DFT (r2SCAN) run on melt-quenched amorphous Ti3Al (remark: a learned potential made the glass; some cells are partly ordered; this method failed its lab check) finished: thermal conductivity at 600 K = 8.09 W/mK
DFT (r2SCAN) run on melt-quenched amorphous calcium-titanium-lanthanum (64 at.% Ca, 26 at.% Ti and 10 at.% La) (remark: a learned potential made the glass; the alloy has partly unmixed; this method failed its lab check) finished: thermal conductivity at 100 K = 1.94 W/mK, thermal conductivity at 150 K = 2.79 W/mK, thermal conductivity at 200 K = 3.62 W/mK, thermal conductivity at 250 K = 4.45 W/mK, thermal conductivity at 400 K = 6.90 W/mK, thermal conductivity at 500 K = 8.52 W/mK
DFT (r2SCAN) run on amorphous Ni63Si28Cu9 (remark: a learned potential made the glass; some cells are partly ordered; this method failed its lab check) finished: thermal conductivity at 100 K = 2.68 W/mK, thermal conductivity at 150 K = 3.87 W/mK, thermal conductivity at 200 K = 4.99 W/mK, thermal conductivity at 250 K = 6.09 W/mK, thermal conductivity at 400 K = 9.27 W/mK, thermal conductivity at 500 K = 11.3 W/mK
DFT (r2SCAN) run on melt-quenched amorphous copper-zirconium-silicon (70 at.% Cu, 18 at.% Zr and 12 at.% Si) (remark: a learned potential made the glass; this method failed its lab check) finished: thermal conductivity at 600 K = 9.78 W/mK